DFT results

| compound | symmetry | case | method | result | lab value |
|---|---|---|---|---|---|
| Au2Ag6Sb | Immm | (010) surface, 4.3 Å film | PET-MAD-S 1.6 (machine-learned potential) | surface energy 0.99 J m⁻² | - |
| LiTa3O8 | C2/c | - | r²SCAN | electronic contribution to the dielectric constant 4.72; lattice contribution to the static dielectric constant 21.9; index of refraction 2.17; optical birefringence 0.117; reflectance in the transparent region below the gap 0.137; electronic polarizability 18.2 Å³ per formula unit | - |
| LaAl4Am3O12 | C2 | - | r²SCAN | La-site Vzz 6.82 ×10²¹ V/m²; lanthanum electric field gradient (EFG) asymmetry parameter 0.73; La quadrupolar coupling magnitude 34.0 MHz; highest-frequency La NQR line 6.87 MHz | - |
| B1 lithium chloride | - | - | BEEF-vdW | zone-center TO phonon frequency 168 cm-1 | zone-centre TO phonon = 191 cm⁻¹ (infrared reflectivity oscillator fit) |
| rock salt lead monotelluride | Fm-3m | - | LAK | net magnetization 0.00 μB per atom | - |
| lanthanum iron oxide perovskite | Pnma | - | r2SCAN+U | u_rms(La) along a at 298 K 0.076 Å; b-axis RMS displacement of La at 298 K 0.071 Å; rms displacement of La along c at 298 K 0.072 Å; u_rms(Fe) along a at 298 K 0.063 Å; b-axis RMS displacement of Fe at 298 K 0.062 Å; rms displacement of Fe along c at 298 K 0.062 Å | - |
| AlAs0.8125P0.1875/Si0.03125Ge0.96875 on Ge(110) | - | - | HSE06 + SOC | ΔEv (AlAs0.8125P0.1875 relative to Si0.03125Ge0.96875) -1.328 eV; calculated bandgap of AlAs0.8125P0.1875 1.987 eV; calculated bandgap of Si0.03125Ge0.96875 0.724 eV | - |
| MgMn2Rh2P4 | Cmcm | - | r2SCAN+rVV10 | V/N 14.9 A^3/atom | - |
| SnS2O8 | C2/m | - | rev-vdW-DF2 | conduction-band effective mass 0.80 m_e | - |
| InVO4 | P-1 | (11-1) surface | r²SCAN | surface energy 0.64 J m⁻² | - |
| Ca3B2N4 | Pnnm | - | HSE06 | calculated electronic band gap Eg with SOC included 3.57 eV | - |
| KScGeO4 | Pnma | no spin | r2SCAN+rVV10 | V/N 13.6 A^3/atom | - |
| TiRh2Si | I4/mmm | - | TM | N(E) within ~0.2 eV of EF 0.447 states/eV per atom; average electron speed at the Fermi level 2.750 10⁵ m/s | - |
| BaPt2S3 | P41212 | at 300 K | r²SCAN | cubic-to-harmonic force ratio in percent at classical thermal displacements 16; four-phonon share of heat-carrying phonon scattering in per cent 11; coherence contribution to lattice thermal conductivity in percent 17 | - |
| SrPd3Pt2 | P6/mmm | - | r²SCAN | real permittivity ε′ at 633 nm -7.3; absorptive part ε2 of the complex permittivity for 633 nm light 19 | - |
| V4GaAl | Cmmm | - | r²SCAN | Ga-site Vzz -5.26 ×10²¹ V/m²; gallium electric field gradient (EFG) asymmetry parameter 0.21; Ga quadrupolar coupling magnitude 21.7 MHz; highest-frequency Ga NQR line 10.9 MHz; Al-site Vzz -2.25 ×10²¹ V/m²; aluminum electric field gradient (EFG) asymmetry parameter 0.10 | - |